| Crystal | Symmetry | System | Theory | Remark | Energy relative to the Cm order with 44% unlike pairs [meV/atom] |
|---|---|---|---|---|---|
| ordered ZnS0.5Se0.5 | Cm, #8 | Cm ordering, 61% unlike pairs | HSE06 | doubtful: it includes the strain energy of another functional's geometry | -2.901 |